Simulation summary

crystal & symmetry & method & result \\
\hline
BaLa2Co3O9 & P-3 & r2SCAN+U & cell volume 174.3 Å³; number of atoms in the cell 15 \\
Sc$_2$Cu$_2$Al & P4/mbm, No. 127 & PET-MAD-S 1.6 (machine-learned potential) & cell volume (10 atoms) 170.5 Å³; volume per atom 17.05 Å³ \\
YAlGe & Cmcm & DFT (r2SCAN) & cell volume (Z = 4) 243.2 Å³; volume per atom 20.27 Å³ \\
Zr$_4$CP$_4$ & I4/mmm, No. 139 & DFT (PBEsol) & cell volume 424.3 Å³; number of atoms in the cell 18; volume per atom 23.57 Å³ \\